Simulation summary

According to vdW-DF2, Tl4O4ClFI2 (Fmm2) has a cell volume (Z = 4) of 1213 Å³ and a volume per atom of 25.27 Å³.
According to r²SCAN, FeCuC (P-1) has a cell volume (Z = 12) of 404.3 Å³.
At the PET-OMat-S (machine-learned potential) level, CdCu7O8 (P3m1) shows a cell volume (16 atoms) of 194.5 Å³.
According to GGA-PBEsol, CoRuSi2 (P4mm) has a cell volume of 48.07 Å³ and a number of atoms in the cell of 4.
According to GGA-PBEsol, Na3ScP2O8 (C2/m) has a cell volume (Z = 2) of 331.7 Å³.
At the SevenNet-0+D3(BJ) (machine-learned potential) level, TiSi3O8 (C2) shows a cell volume of 405.7 Å³ and a number of atoms in the cell of 24.
According to GGA-PBE, Pt3Bi (Pm-3m) has a cell volume (4 atoms) of 72.88 Å³ and a volume per atom of 18.22 Å³.
According to SevenNet-0 (machine-learned potential), Ta6WPd (I4/mmm) has a cell volume of 281.0 Å³ and a number of formula units Z of 2.
According to r²SCAN, RhAg8 (I4/mmm) has a cell volume (18 atoms) of 302.8 Å³.
At the r2SCAN+U+rVV10 level, farringtonite-type Co3(PO4)2 shows a cell volume of 315.4 Å³, a number of formula units Z of 2 and a volume per atom of 12.13 Å³.
According to HSE06+D3, Pb23MgO24 (Amm2) has a cell volume (Z = 2) of 1822 Å³.
At the GGA-PBEsol level, La2AsSb (P4/mmm) shows a cell volume of 124.5 Å³, a number of formula units Z of 1 and a volume per atom of 31.12 Å³.